DFT results

Ca3Ag3Au2 (P-62m) by r2SCAN meta-GGA → colour CIELAB (L*) 86, colour CIELAB (a*) -1, colour CIELAB (b*) 7, colour CIELAB (C*) 7
Cs2SiAs2 (Ibam) by r²SCAN+SOC → undoped conductivity over relaxation time (900 K) 0.0017 ×10¹⁸ per Ω m s
Ba2Ag2CuMgF14 (P-1) by r²SCAN+U → theoretical least direct gap 1.16 eV
R3m GeTe(11-20) on P-31m CaSb2O6(10-11) by r²SCAN+rVV10 → work of separation 0.51 J/m², shortest distance across 1.81 Å, interface dipole -0.73 eV
Ti6AuSn (Pm-3) by r2SCAN meta-GGA → log moment slope with log volume 8.23, hydrostatic bulk modulus 129 GPa
Rb2BiPuS4 (P2/m) by r²SCAN+rVV10 → electron density of states mass 12 m_e, effective density of conduction states at 300 K 1e+21 per cm³, distance to the next conduction band of its spin 0.04 eV, hole density of states mass 28 m_e, effective density of valence states at 300 K 3.7e+21 per cm³, distance to the next valence band of its spin 0.01 eV
Ti6Nb3NiPd2 (Cmmm), +3.38% shear strain between [100] and [001] by HSE06 hybrid DFT → theoretical band gap 0.0 eV
Ca6GaN5 (P63/mcm), Ca on Ga's site, in the growth that favours it most by r²SCAN with HSE06 band edges → formation energy with Fermi level in mid gap 3.31 eV
Y2CoAl (P4/mmm) by r2SCAN meta-GGA → field gradient Vzz (Y) 0.08 ×10²¹ V/m², field gradient's asymmetry (Y) 0.00, field gradient Vzz (Co) 1.31 ×10²¹ V/m², field gradient's asymmetry (Co) 0.00, quadrupole coupling size (Co) 13.3 MHz, highest NQR line (Co) 2.84 MHz
Na2TlPuBr8 (P2/m) by r²SCAN+rVV10 → energy above hull 49 meV/atom, cohesive energy 3.08 eV/atom, density 4.94 g/cm³, formation energy with spin-orbit coupling -1.378 eV/atom
HgBi2 (P-3m1) by r²SCAN+rVV10 → rms displacement along one axis at 298 K (Hg) 0.158 Å, rms displacement along one axis at 298 K (Bi) 0.138 Å
CdAu2Sn (Fm-3m) by PET-OMat-S (machine-learned potential) → volume 21 Å³ per atom
CaVSi2O6 (C2/c) by r²SCAN+SOC → magnetic anisotropy energy 0.013 meV per magnetic atom
SrAl2O4 (P6_3), hydrogen interstitial defect (H_i), in the growth that favours it most by r²SCAN with HSE06 band edges → formation energy with Fermi level in mid gap 0.98 eV
HgCdSeS (R3m) by r²SCAN+SOC (remark: The undoped crystal's own electrons and holes change the coefficient by 10 μV/K or more up to 10¹⁸ per cm³ at 300 K, up to 10¹⁹ at 600 K and up to 10²⁰ at 900 K, and the second set's often at heavier doping and lower temperature too. Those values, of which some even have their sign reversed, hang on the gap, and on giving electrons and holes the same relaxation time. r2SCAN usually makes a gap too narrow. HSE06 gives these bands a gap of 0.58 eV) → undoped Seebeck coefficient with scattering by density of states (300 K) -205 μV/K, undoped Seebeck coefficient with scattering by density of states (600 K) -101 μV/K, undoped Seebeck coefficient with scattering by density of states (900 K) -73 μV/K
Bi2Ge3O9 (P6_3/m), aluminum dopant on a germanium site (Al_Ge) by r²SCAN with HSE06 band edges (remark: further charges may be stable) → unpaired electrons (charge 0) 1, unpaired electrons (charge -1) 0.00
HgZn2Te2Se (Cmc2_1) by evGW0 → theoretical band gap 1.7 eV
K2Li2USe4 (C2/m) by r²SCAN+rVV10 → magnetisation 0.10 T
ordered Ti3In0.25Ga0.75 (Pmmm) by r2SCAN meta-GGA → elastic constant (C11) 203 GPa, elastic constant (C12) 61.5 GPa, elastic constant (C13) 68.0 GPa, elastic constant (C22) 210 GPa, elastic constant (C23) 66.9 GPa, elastic constant (C33) 215 GPa
SrLaAuS3 (Cmcm) by vdW-DF → hole mass (harmonic mean over directions) 0.641 m_e
MgPb2SnSe4 (C2/m) by DFT (PBEsol) → lowest optical phonon at the zone centre (negative if imaginary) 48.20 cm⁻¹
Na3Th(PO4)(P2O7) (P-1), (010) surface, ending in O over half a plane of Na and O, from the bulk band edges by HSE06 hybrid DFT → surface ionization energy 7.9 eV
RbTl2Zn2F7 (I4/mmm) by r²SCAN shifted to the HSE06 gap → refractive index at long wavelengths 1.74, electronic permittivity 3.04, refractive index at 589 nm 1.77, birefringence at long wavelengths 0.009, birefringence at 589 nm 0.011, Abbe number 33
Pd9B (P-31m) by r2SCAN meta-GGA → volume 14 Å³ per atom